Crystal & Space group & Method & Volume of the unit cell [Å³] & Number of atoms in the cell \\
\hline
orthorhombic Mg2ZnAl & No. 38 & SOGGA & 147.3 & 8 \\